When MnP-type NiGe (-2% [001] uniaxial strain) is calculated with r²SCAN, the lowest optical phonon at the zone centre (negative if imaginary) is 106.2 cm⁻¹.
We ran HSE on In2B2N3As (Imm2) and found that its computed smallest direct gap is 0.741 eV.
When a Sn-on-Zn antisite defect in wurtz-kesterite Li2ZnSnSe4 is calculated with r2SCAN with HSE06 band edges, the transition level above valence band (+2/+1) is 1.16 eV, the transition level below conduction band (+2/+1) is 1.42 eV, the transition level above valence band (+1/0) is 1.41 eV, the transition level below conduction band (+1/0) is 1.16 eV, the transition level above valence band (0/-1) is 2.42 eV and the transition level below conduction band (0/-1) is 0.16 eV.
When YNiZnSi2 (I-4m2) is calculated with r²SCAN, the daylight through a 10 nm film is 30 %, the width of hyperbolic range is 0.02 eV and the mean interband ε2 from 800 to 2500 nm is 26.
We ran r2SCAN+rVV10 on C8H14O6 (P2_1) and found that its energy of formation is -0.53 eV per atom.
We ran DFT-LDA on ordered Ti0.5Zr0.5N (P-6m2) (remark: doubtful: it includes the strain energy of another functional's geometry) and found that its energy of formation is -2.26 eV per atom.
We ran r2SCAN+rVV10 on CaTiSb3 (Pbcm) and found that its site moments (Ti) is 0.14 μB.
When a hole trapped by its own lattice distortion in w-BN is calculated with r²SCAN (remark: no self-trapped carrier was found), the trapping energy is 0.00 eV.
We ran an independent-particle absorption spectrum (r2SCAN, shifted to HSE06's gap) on CsTeSe3 (P2_1/c) and found that its computed height of the onset of absorption above the band gap is 0.41 eV, its birefringence at 589 nm is 1.051 and its refractive index at 589 nm is 3.69.
When ordered In0.4Ga0.2Al0.4P (I-4m2) ([110]–[001] shear strain: +0.75%) is calculated with r²SCAN, the mean distance to the nearest neighbour is 2.411 Å, the shortest distance from Ga to its first shell of neighbours is 2.383 Å and the longest distance from Ga to its first shell of neighbours is 2.388 Å.
When As on the Se site in BiIn2Se4 (P4/nnc) (growth conditions most conducive to defect formation) is calculated with r2SCAN+rVV10 with HSE06 band edges, the formation energy with Fermi level at valence band top (charge -1) is 1.70 eV.
When Sc2RuZn4 (P4/nmm) is calculated with r²SCAN, the unscreened plasma energy of free electrons is 1.83 eV, the least unscreened plasma energy over polarisations is 1.72 eV, the lowest plasmon is 14.57 eV, the sunlight absorbed by an opaque piece is 43 %, the daylight through a 10 nm film is 19 % and the width of hyperbolic range is 0.00 eV.
When the Ta2GaC(0001)/MgGeAs2(110) interface is calculated with r2SCAN+rVV10, the shortest distance across is 2.55 Å and the interface dipole is 0.54 eV.
We ran r²SCAN on TbCoGa5 (P4/mmm) and found that its reflectance (450 nm) is 61 %, its reflectance (550 nm) is 53 %, its reflectance (633 nm) is 51 % and its reflectance (650 nm) is 52 %.
When NiScO(BO3) (Pmc21) is calculated with r2SCAN+U, the energy of formation is -2.73 eV per atom.
We ran r²SCAN on SrCu2Si (R-3m) and found that its reflectance (450 nm) is 30 %, its reflectance (550 nm) is 61 %, its reflectance (633 nm) is 63 % and its reflectance (650 nm) is 62 %.
We ran GGA-PBEsol on CrPt6Bi (P4/mmm) (remark: doubtful) and found that its magnetocrystalline anisotropy (positive for an easy axis) is 0.292 meV/atom.
We ran HSE on FeAlCrO4 (Imma) and found that its volume is 10.0 Å³ per atom.
When CsGaGeO4 (P6_3) is calculated with r²SCAN, the distance to the next valence band is 0.00 eV.
When Si(111) with an Ag3In overlayer is calculated with r²SCAN, the interface energy is 0.67 J/m².
When Cu2FeSiS4 (Pmn2_1) is calculated with r²SCAN, the compliances at 0 K (S11) is 9.89 1/TPa, the compliances at 0 K (S22) is 10.6 1/TPa, the compliances at 0 K (S33) is 7.51 1/TPa, the compliances at 0 K (S12) is -3.90 1/TPa, the compliances at 0 K (S13) is -1.92 1/TPa and the compliances at 0 K (S23) is -2.16 1/TPa.
We ran r2SCAN+rVV10 on CdBeSe2 (I-42d) (temperature: 300) and found that its lattice thermal conductivity in its best direction at 300 K by the Boltzmann equation in r2SCAN is 7.90 W/(m K), its mean lattice thermal conductivity with one isotope of each element at 300 K by the Boltzmann equation in r2SCAN is 7.61 W/(m K), its share of the heat-carrying phonons' scattering that is by four-phonon collisions at 300 K by the Boltzmann equation in r2SCAN is 11.2 %, its free path beyond which half of the heat is carried at 300 K by the Boltzmann equation in r2SCAN is 163.5 nm, its lattice thermal conductivity along a at 300 K by the Boltzmann equation in r2SCAN is 7.90 W/(m K) and its lattice thermal conductivity along b at 300 K by the Boltzmann equation in r2SCAN is 7.90 W/(m K).
We ran r²SCAN on a neutral missing Mo atom (site 3 of 3) in NbMo5 (C2/m) (36-atom simulation cell) and found that its density of states within about 0.4 eV of the Fermi level is 0.640 states/eV per atom.
We ran HSE on Mg2CdHgZnS5 (Cm) and found that its computed band gap is 2.60 eV.
When MgHfZr (P4/nmm) is calculated with r²SCAN, the elastic constant (C11) is 136 GPa, the elastic constant (C12) is 34.3 GPa, the elastic constant (C13) is 55.3 GPa, the elastic constant (C33) is 90.8 GPa, the elastic constant (C44) is 58.3 GPa and the elastic constant (C66) is 21.0 GPa.
We ran r2SCAN+rVV10 with HSE06 band edges on N on the S site in 2H-MoSeS (growth conditions most conducive to defect formation) and found that its formation energy with Fermi level in mid gap is 1.29 eV.
When NaMnP (P4/nmm) (at 300 K) is calculated with r²SCAN, the lattice thermal conductivity within one 100 nm grain (a) is 5.3 W/(m K), the lattice thermal conductivity within one 100 nm grain (b) is 5.3 W/(m K) and the lattice thermal conductivity within one 100 nm grain (c) is 1.9 W/(m K).
When Be on the B site in Pr2MoB2O9 (P-1) (on the 2i (0.24, 0.75, 0.84) site) is calculated with DD-RSH-CAM (remark: 4f levels left out), the transition level above valence band (+1/-1) is 2.63 eV and the transition level below conduction band (+1/-1) is 3.82 eV.
We ran r²SCAN on ZrIr2Ga (I4/mmm) and found that its resistivity at 300 K is 11.4 μΩ cm.
When Pm-3m ZrIr3(111) on P63/mmc MoTe2(0001) is calculated with r2SCAN+rVV10 (remark: this method failed a lab check: work of separation), the work of separation is 1.43 J/m².
We ran r2SCAN+rVV10 with HSE06 band edges on a Si interstitial in SiSe2 (I-42d) and found that its unpaired electrons (charge +2) is 0.00, its unpaired electrons (charge 0) is 0.00, its unpaired electrons (charge -1) is 1 and its unpaired electrons (charge -2) is 0.00.
When ordered Mo0.5W0.5GeSi (Cmmm) is calculated with PET-OMAD-S (machine-learned potential), the volume is 14.1 Å³ per atom.